DFT results

formula	space group	method	ΔE_f [eV per atom]
Cs2TlLaBr6	P21/c	r2SCAN+rVV10	-1.93